r²SCAN run on Ba3Ge5 (Cmcm) finished: plasma frequency = 2.18 eV, Fermi-surface rms average of vF = 3.50 ×10⁵ m/s, ρ0 × λ = 37.6 ×10⁻¹⁶ Ω m², min. plasma freq. = 2.09 eV, maximum plasma energy ħω_p = 2.35 eV, electrical resistivity times electron mean free path (ρ·λ) for transport along the best axis = 33.1 ×10⁻¹⁶ Ω m²
r²SCAN run on B2 TiTc finished: computed electronic band gap = 0.00 eV
HSE06+SOC run on double perovskite Ca2ScNbO6, hole-type charge carriers finished: S at carrier concentration 1e+18 cm⁻³ and T = 600 K = 862 μV/K, S at carrier concentration 1e+19 cm⁻³ and T = 600 K = 664 μV/K, S at carrier concentration 1e+20 cm⁻³ and T = 600 K = 466 μV/K, S at carrier concentration 1e+21 cm⁻³ and T = 600 K = 274 μV/K
r²SCAN run on Sc2Ru5GeSi2 (P4/mbm) finished: germanium 4p occupation number per atom = 2.7, normalized first moment of the occupied Ge 4p projected density of states about EF = -3.82 eV, silicon 3p occupation number per atom = 2.6, normalized first moment of the occupied Si 3p projected density of states about EF = -4.33 eV
r2SCAN+rVV10 run on C6H13CdNO9 (P2_1) finished: E_above_hull = 82 meV atom⁻¹, cohesive energy Ec = 4.46 eV per atom, ρ = 2.27 g/cm3
r²SCAN run on KBrO3 (R3m) finished: max. EO coefficient rij = 3.98 pm/V, (n³r)_max = 16.1 pm/V, maximum electro-optic figure of merit n³r/ε (ε along the field) = 2.84 pm/V
r2SCAN+rVV10 with HSE06 band edges run on P4/mmm FeNi(001) on I41/a CaWO4(001) (remark: this method failed a lab check: a barrier's change between two metals on one substrate) finished: Schottky barrier Φn = 1.06 eV, Schottky barrier Φp = 4.52 eV
r²SCAN run on KZnBe3F9 (P-6c2) finished: E_above_hull = 0.0 meV atom⁻¹, cohesive energy Ec = 4.82 eV per atom, ρ = 2.79 g/cm3
r2SCAN+rVV10 run on bcc Li(100)/L12 VIr3(100) finished: interfacial work of separation = 3.42 J m⁻², minimum interfacial distance = 2.56 angstrom, work function difference (film minus the substrate) = -2.13 eV
r²SCAN run on LiAgCl2 (P-4m2) finished: E_form = -1.32 eV per atom
r2SCAN+rVV10 run on CsUIrS3 (cesium uranium iridium sulfide) (Cmcm) finished: shortest Ir–S bond length = 2.30 angstrom, shortest U–S bond length = 2.69 angstrom, shortest Cs–S bond length = 3.44 angstrom
r²SCAN run on PdPt2Cu intermetallic (R-3m) finished: computed electronic band gap = 0.00 eV